Computed values

Formula; Symmetry; System; Method; Remark; Largest atomic spin magnetic moment [μB]
orthorhombic AgCo2NiF8 (silver cobalt nickel fluoride); Cmmm, no. 65; (0 1 0)-oriented surface, 10.2 Å film; r2SCAN; not the ground state; 2.935